First-principles data

| formula | symmetry | method | remark | result |
|---|---|---|---|---|
| Ir4Pd2InGa5 | I4/mmm | PET-OMAD-S (machine-learned potential) | - | unit cell volume (24 atoms) 347.9 Å³; volume per atom 14.50 Å³ |
| TaNb5S6 | P-31m | DFT-PBEsol | - | unit cell volume 181.1 Å³; number of atoms in the cell 12 |
| Be15Al4O21 | Cm | DFT (r2SCAN) | - | unit cell volume (80 atoms) 592.0 Å³ |
| ZrCoNiSi2 | I-4m2 | hybrid DFT (HSE06) | - | volume of the unit cell (Z = 2) 136.7 Å³ |
| CaAg | Cmcm | DFT-PBEsol | - | conventional cell volume (Z = 4) 206.9 Å³ |
| KSr2Ta3O10 | P4/mmm | hybrid DFT (HSE06) | - | cell volume V 234.6 Å³; number of formula units Z 1; volume per atom 14.66 Å³ |
| Fe3SnC | Pm-3m | optB86b-vdW | - | volume of the conventional unit cell (Z = 1) 55.39 Å³; volume per atom 11.08 Å³ |
| NbF4 | I4/mmm | vdW-DF-cx | - | volume of the conventional unit cell (Z = 2) 135.2 Å³; volume per atom 13.52 Å³ |
| SnHfTa2S8 | P2/m | rVV10 | - | volume of the unit cell 263.7 Å³; number of atoms in the cell 12 |
| Cu9AlIn2 | Immm | DFT-PBEsol | - | volume of the conventional unit cell 314.0 Å³; number of formula units Z 2 |
| TiW2TaSi4 | Pmm2 | PET-MAD-S 1.6 (machine-learned potential) | doubtful: it relaxed to a cell whose proportions differ from the given one's by over 8% | cell volume V 123.5 Å³; number of atoms in the cell 8 |
| Li2ThTe3 | C2/m | r²SCAN+rVV10 | - | unit cell volume 705.6 Å³; number of atoms in the cell 24 |
| KBaScF6 | F-43m | DFT (r2SCAN) | - | unit cell volume 567.4 Å³; number of atoms in the cell 36 |
| TiNi2Si | P63/mmc | DFT (r2SCAN) | - | unit cell volume (Z = 2) 98.80 Å³ |
| TlSrPOS3 | Pnma | DFT (r2SCAN) | - | unit cell volume (28 atoms) 743.1 Å³ |
| Ta2O5 | C2 | r²SCAN+rVV10 | - | volume of the conventional unit cell (14 atoms) 152.6 Å³ |
| Hg2MgZnSe4 | I-4 | DFT (r2SCAN) | - | unit-cell volume 430.4 Å³; number of atoms in the cell 16 |
| NaLiYb2F8 | Cmcm | DFT (r2SCAN) | - | cell volume (48 atoms) 586.6 Å³ |
| Ba4AgZn | P4/mmm | DFT (r2SCAN) | - | conventional cell volume 264.0 Å³; number of atoms in the cell 6 |
| Ba4SrAu4 | C2/m | DFT (r2SCAN) | - | unit cell volume 719.6 Å³; number of atoms in the cell 18 |
| MgCdZnO3 | P63mc | DFT (LDA) | - | conventional cell volume 153.4 Å³; number of atoms in the cell 12 |
| Th3N2S2F2 | I4mm | vdW-DF3-opt2 | - | conventional cell volume (Z = 2) 319.1 Å³ |
| Pd4CuAgSn2 | P4/nmm | PET-OMat-S (machine-learned potential) | - | unit-cell volume 263.8 Å³; number of atoms in the cell 16; volume per atom 16.49 Å³ |
| Li3B4C4 | P-6m2 | r²SCAN+rVV10 | - | volume of the conventional unit cell 90.20 Å³; number of atoms in the cell 11 |
| Ba2SnB6O12 | R-3 | DFT (r2SCAN) | - | unit cell volume (hexagonal axes, 63 atoms) 828.5 Å³ |
| BeCN2 | I-4m2 | DFT (r2SCAN) | - | unit-cell volume 75.60 Å³; number of atoms in the cell 8; volume per atom 9.450 Å³ |
| HNiO2 | Cmcm | PET-OMat-S (machine-learned potential) | - | unit cell volume (16 atoms) 132.9 Å³ |
| zinc-blende SiGe | F-43m | DFT (r2SCAN) | - | unit-cell volume 171.6 Å³; number of atoms in the cell 8; volume per atom 21.45 Å³ |
| Sc2PSb | P4/mmm | TM | - | unit-cell volume 86.87 Å³; number of atoms in the cell 4 |
| PtS | R-3c | hybrid DFT (HSE06) | - | volume of the conventional unit cell (hexagonal axes) 814.7 Å³; number of formula units Z 18 |
| InAlAsBi | Pm | SevenNet-0 (machine-learned potential) | - | unit cell volume 248.3 Å³; number of formula units Z 2; volume per atom 31.04 Å³ |
| NHF6 | I-4m2 | r²SCAN+rVV10 | - | unit cell volume (16 atoms) 236.8 Å³ |